Calculated properties

[DFT (r2SCAN)] In2 O16 P4 Sr3 (P21/c, No. 14): distance to the convex hull = 0.0 meV/atom, atomization energy per atom = 5.50 eV atom⁻¹, mass density = 4.28 g/cm^3
[r2SCAN+rVV10] P-6m2 MoP(10-10) on C2 Ni5Ge3(100): ideal work of separation (W_sep) = 3.26 J m⁻², shortest interatomic distance across the interface = 2.14 Å, junction contact potential = 0.60 eV
[r2SCAN+U+rVV10] Cl6 Cs2 Hg1 Mo1 (R-3m, No. 166): ⟨q_Bader⟩(Cs) = 0.89 e, ⟨q_Bader⟩(Hg) = 0.56 e, ⟨q_Bader⟩(Mo) = 1.70 e, ⟨q_Bader⟩(Cl) = -0.67 e
[MGGAC] Fe1 Ge1 Re1 (P63/mmc, No. 194): magnetization M = 1.02 Bohr magnetons per atom